chalcopyrite CuAlS2
functional: HSE06 hybrid DFT
cell volume V (16 atoms): 298.7 Å³

intermetallic YIn2Pb in No. 123
functional: r2SCAN meta-GGA
cell volume V (4 atoms): 104.0 Å³

Ca2In3As3 (calcium indium arsenide) in No. 99
functional: r2SCAN meta-GGA
cell volume V: 194.5 Å³
number of formula units Z: 1
volume per atom: 24.31 Å³

Ba2IrZnSe6 (barium iridium zinc selenide) in No. 225
functional: DFT (PBEsol)
cell volume V: 994.6 Å³
number of atoms in the cell: 40

L12 Pd3Cu
functional: DFT (PBEsol)
cell volume V: 55.28 Å³
number of atoms in the cell: 4
volume per atom: 13.82 Å³

RbCu3O2 in P-3m1
functional: AM05
cell volume V: 117.2 Å³
number of formula units Z: 1

B2 CeAl
functional: r2SCAN meta-GGA
cell volume V (2 atoms): 51.58 Å³
volume per atom: 25.79 Å³

CaCu4P2 (calcium copper phosphide) in No. 166
functional: HSE06 hybrid DFT
cell volume V (hexagonal axes, Z = 3): 316.4 Å³

chalcopyrite ZnSnAs2 in I-42d
functional: PET-OMat-S+D3(BJ) (machine-learned potential)
cell volume V (Z = 4): 404.5 Å³

RbCuBr3 (rubidium copper bromide) in No. 139
functional: r2SCAN+rVV10
cell volume V (Z = 4): 556.6 Å³

MoNi2ZnP3 (molybdenum nickel zinc phosphide) in No. 6
functional: r2SCAN+rVV10
cell volume V (70 atoms): 938.7 Å³

rock-salt BaS in Fm-3m
functional: PET-OMat (a learned potential that was trained on PBE), at its own relaxed structure and not DFT's
cell volume V (8 atoms): 269.1 Å³

InGa3P2Sb2 in No. 42
functional: DFT (PBEsol)
cell volume V (32 atoms): 812.8 Å³

PbZrSeS2 in No. 6
functional: rev-vdW-DF2
cell volume V: 256.7 Å³
number of formula units Z: 2

Re3Si (rhenium silicide) in No. 167
functional: DFT (PBEsol)
cell volume V (hexagonal axes): 350.4 Å³
number of atoms in the cell: 24
volume per atom: 14.60 Å³

4H-Ag in P63/mmc
functional: DFT-LDA
cell volume V (4 atoms): 64.10 Å³
volume per atom: 16.02 Å³

As2O2Se in No. 139
functional: MS0
cell volume V (10 atoms): 141.7 Å³

intermetallic ScPd in No. 221
functional: DFT (PBE)
cell volume V (2 atoms): 36.42 Å³

As2Te3 in C2
functional: r2SCAN+rVV10
cell volume V (Z = 4): 632.8 Å³

Y2NiO5 (yttrium nickel oxide) in No. 12
functional: r2SCAN+U
cell volume V (32 atoms): 395.5 Å³
volume per atom: 12.36 Å³

ScTiN2 (scandium titanium nitride) in No. 156
functional: DFT (PBEsol)
cell volume V (Z = 3): 121.2 Å³

YHfNb2Ge2 (yttrium hafnium niobium germanide) in No. 99
functional: DFT (PBEsol)
cell volume V: 114.8 Å³
number of formula units Z: 1

RbFeCl3 in P63/mmc
functional: r2SCAN meta-GGA
cell volume V: 258.4 Å³
number of atoms in the cell: 10
volume per atom: 25.84 Å³

RuO3 in P21
functional: r2SCAN+rVV10
cell volume V: 117.1 Å³
number of atoms in the cell: 8
volume per atom: 14.64 Å³